First-principles data

Crystal; Symmetry; Method; Remark; Formation energy [eV per atom]
Tb5ThAs6; C2/m; r2SCAN+rVV10; -; -1.82
In2Ga5AlP8; P3m1; optB88-vdW; doubtful: it includes the strain energy of another functional's geometry; -0.38
PdNO2F6; Cmmm; rev-vdW-DF2; -; -0.93
LiAg2TaSe4; P-42m; MS-B86bl; -; -0.63